Calculated properties

Formula & Space group & System & Theory & Remark & Result & experiment \\
\hline
Ca$_{2}$Ir$_{5}$SnSi$_{2}$ & P4/mbm, #127 & - & DFT-r2SCAN & - & real part of the dielectric function at 633 nm 0.48; imaginary permittivity ε″ at 633 nm 16 & - \\
Zr$_{2}$CuP & P2$_{1}$/m, #11 & - & DFT-r2SCAN & - & elastic stiffness constant C$_{11}$ 285 GPa; elastic stiffness constant C$_{12}$ 96.0 GPa; elastic stiffness constant C$_{13}$ 85.6 GPa; elastic stiffness constant C$_{22}$ 263 GPa; elastic stiffness constant C$_{23}$ 115 GPa; elastic stiffness constant C$_{33}$ 235 GPa & - \\
AgC$_{6}$F$_{5}$ & Cmcm, #63 & $\mathrm{Va_{F}}$ center, 8g position, fractional coordinates 0.24, 0.16, 0.25, growth environment where the defect forms most readily & r2SCAN+rVV10 with HSE06 band edges & further charges may be stable & E$_{form}$ (E$_{F}$ at midgap) 1.89 eV & - \\
ordered K$_{2.5}$Na$_{0.5}$CeS$_{3}$O$_{12}$ & C2/m, #12 & - & r2SCAN+U & - & rms displacement u$_{rms}$ of Ce along [100] at T = 298 K 0.090 Å; root mean square displacement (RMSD) of Ce along the crystallographic b axis at 298 K 0.086 Å; root-mean-square displacement of cerium along the c axis at 298 K 0.087 Å; rms displacement u$_{rms}$ of S along [100] at T = 298 K 0.091 Å; root mean square displacement (RMSD) of S along the crystallographic b axis at 298 K 0.090 Å; root-mean-square displacement of sulfur along the c axis at 298 K 0.101 Å & - \\
CuO & P4$_{2}$/mmc, #131 & - & DFT-r2SCAN & - & total magnetic moment per atom 0.00 μB/atom & - \\
YInO3 & Pnma & - & DFT-r2SCAN & - & Fröhlich α (electrons) 2.14; electron polaron binding energy E$_{p}$ 117 meV; polaron-renormalized electron effective mass 0.59 mₑ; hole Fröhlich parameter α$_{h}$ 4.04; E$_{bind}$ of the hole polaron 225 meV; polaron effective mass m$_{p}$* (holes) 3.7 mₑ & - \\
AlRhO$_{3}$ & P6$_{3}$/mmc, #194 & - & DFT-r2SCAN & - & G 116 GPa; E 301 GPa; ν 0.29; crystal density 5.98 g/cm³; bulk modulus 242 GPa; universal anisotropy factor A$_{U}$ 0.22 & - \\
cubic GaP(110)/ilmenite-type CaSnO$_{3}$(01-12) & - & - & r2SCAN+rVV10 & - & ideal work of separation (W$_{sep}$) 1.23 J m⁻²; smallest cross-interface atomic separation 1.91 Å; interfacial dipole shift 1.76 eV & - \\
GdMnGe$_{2}$O$_{7}$ & Cmme, #67 & - & r2SCAN+U & - & rms displacement u$_{rms}$ of Ge along [100] at T = 298 K 0.069 Å; root mean square displacement (RMSD) of Ge along the crystallographic b axis at 298 K 0.068 Å; root-mean-square displacement of germanium along the c axis at 298 K 0.058 Å; rms displacement u$_{rms}$ of O along [100] at T = 298 K 0.085 Å; root mean square displacement (RMSD) of O along the crystallographic b axis at 298 K 0.074 Å; root-mean-square displacement of oxygen along the c axis at 298 K 0.077 Å & - \\
C$_{12}$H$_{8}$Br$_{2}$N$_{2}$O$_{2}$Os & Pc, #7 & 189Os Mössbauer spectrum & r2SCAN+rVV10 & - & δ(Os) relative to the ¹⁸⁹Ir source 0.24 mm/s & - \\
alpha-Sn & Fd-3m, #227 & - & r2SCAN+SOC & The undoped crystal's own electrons and holes change the coefficient by 10 μV/K or more up to 10¹⁹ per cm³ at 300 K, up to 10²⁰ at 600 K and up to 10²⁰ at 900 K, and the second set's often at heavier doping and lower temperature too. Those values, of which some even have their sign reversed, hang on the overlap, and on giving electrons and holes the same relaxation time. r2SCAN can close a real gap. HSE06 gives these bands no gap & intrinsic thermopower at room temperature with a scattering rate proportional to the density of states -39 μV K⁻¹; intrinsic thermopower at 600 K with a scattering rate proportional to the density of states -49 μV K⁻¹; intrinsic thermopower at 900 K with a scattering rate proportional to the density of states -53 μV K⁻¹ & - \\
21R-SiC & - & +6.75% shear, axes [1-100] and [0001] & GFN1-xTB (tight binding) & doubtful & CBM effective mass 0.65 mₑ & unstrained SiC (alpha, wurtzite, P63mc): electron mass 0.6 m_e (300 K) \\
NaHoGeO$_{4}$ & Pnma, #62 & at T = 600 K & DFT-r2SCAN & - & phonon frequency at which cumulative κ$_{lat}$ reaches 50% of the total 53 cm⁻¹; phonon frequency at which cumulative κ$_{lat}$ reaches 90% of the total 155 cm⁻¹ & - \\
ScWN$_{3}$ & P2$_{1}$/m, #11 & $\mathrm{Nb_{W}}$ center, chemical potential limit: equilibrium with host decomposition phases & r2SCAN with HSE06 band edges & - & formation energy in the -1 charge state with the Fermi level at the valence band maximum 2.83 eV & - \\
Ag$_{2}$FeSnSe$_{4}$ & Pmn2$_{1}$, #31 & - & r2SCAN+rVV10 & - & Ag root mean square displacement (1D RMSD) at 0 K 0.056 Å; Fe root mean square displacement (1D RMSD) at 0 K 0.051 Å; Sn root mean square displacement (1D RMSD) at 0 K 0.042 Å; Se root mean square displacement (1D RMSD) at 0 K 0.048 Å & - \\
Zr$_{3}$TiIn & Cmcm, #63 & - & DFT-r2SCAN & - & number of 4d electrons per zirconium atom in filled states 3.1; centroid of the occupied Zr 4d PDOS (E$_{F}$ = 0) -1.37 eV; number of 3d electrons per titanium atom in filled states 2.8; centroid of the occupied Ti 3d PDOS (E$_{F}$ = 0) -1.13 eV; number of 5s electrons per indium atom in filled states 1.1; centroid of the occupied In 5s PDOS (E$_{F}$ = 0) -5.93 eV & - \\
La$_{4}$PNS$_{2}$ & P2/m, #10 & - & DFT-r2SCAN & - & average volume per atom 24.4 Å³/atom & - \\
hexagonal Sb$_{2}$Te(01-12) slab & - & top layer Sb, then Sb and Te & r2SCAN+rVV10 & - & displacement of surface antimony atoms away from the middle of the slab -0.36 Å & - \\
NaAg$_{3}$Cl$_{4}$ & I-42m, #121 & - & r2SCAN+rVV10 & - & Bader partial charge averaged over Na sites 0.89 e; Bader partial charge averaged over Ag sites 0.59 e; Bader partial charge averaged over Cl sites -0.66 e & - \\
NiPd$_{2}$AlSi$_{2}$ & Pnma, #62 & - & DFT-r2SCAN & - & average volume per atom 14.0 Å³/atom & - \\
Zr$_{4}$IrCu & Cmmm, #65 & - & DFT-r2SCAN & - & heat of formation -0.42 eV per atom & - \\
VMo$_{6}$Cr & Cmmm, #65 & - & HISS & - & near-Fermi-level density of states (DOS, window half-width ≈ 0.2 eV) 0.460 states/eV per atom & - \\
AuCu3-type NdPt$_{3}$(310) slab & - & - & DFT (LDA) & - & work function φ 4.10 eV & - \\
argyrodite-type Ag$_{8}$SiS$_{6}$ & Pna2$_{1}$, #33 & - & BLYP & it relaxed far from the starting structure & heat of formation -0.23 eV per atom & - \\
AgGaCl4 & P-42c & - & r2SCAN+rVV10 & - & calculated bandgap 3.54 eV & - \\
NaIr$_{4}$S$_{8}$ & Cm, #8 & - & DFT-r2SCAN & - & total DOS at the Fermi energy calculated with SOC 0.33 per eV per atom; cohesive energy with SOC 4.49 eV per atom & - \\
MgPdF$_{6}$ & P-31c, #163 & - & DFT-r2SCAN & - & band gap pressure coefficient 23.0 meV/GPa; calculated band-gap deformation potential dE_g/d ln V -1.11 eV; calculated volume deformation potential of the minimum direct band gap -1.11 eV; bulk modulus 48.4 GPa & - \\
Mg4Ag5 & Immm & - & DFT-r2SCAN & - & zz component of the Mg electric-field-gradient tensor in its principal axis system 0.19 ×10²¹ V/m²; EFG asymmetry parameter η at the Mg site 0.09; Mg NQCC (absolute value) 0.915 MHz; highest Mg NQR frequency 0.274 MHz & - \\
Sc$_{6}$Ir$_{2}$B & C2/m, #12 & - & DFT-r2SCAN & - & total magnetic moment per atom 0.00 μB/atom & - \\
Zr2O & P-3m1 & - & DFT-r2SCAN & - & partial DOS of Zr 4d states at E$_{F}$ per eV and Zr atom 0.37; partial DOS of O 2p states at E$_{F}$ per eV and O atom 0.049 & - \\
GeTa$_{2}$O$_{6}$ & Cc, #9 & $\mathrm{F_{O}}$ center, 4a position with (x, y, z) = (0.42, 0.42, 0.08) & r2SCAN with HSE06 band edges & further charges may be stable & (0/1+) charge transition level above the VBM 2.85 eV; (0/1+) charge transition level below the CBM 0.45 eV & - \\
MgTl2Cl4 & C2/m & - & DFT-PBEsol & - & low-frequency dielectric constant 14.4 & - \\